Calculated properties

CoCr3 (space group Pm-3n); PBEsol; volume of the conventional unit cell 87.08 Å³; number of atoms in the cell 8
Rh3Ru (space group Pmmm); TM; volume of the conventional unit cell (4 atoms) 54.70 Å³